Crystal; Symmetry; System; Functional; Electronic specific heat coefficient [mJ/(mol K²)]
Mg3La2Co2; C2/m; (100) surface, 9.9 Å slab; PBEsol+DMFT; 23.863